First-principles data

Ga4PAs3 (Amm2) / PBEsol / cell volume per atom: 22.0 A^3/atom
ThBiSb (Pnma) / r2SCAN / cell volume per atom: 31.2 A^3/atom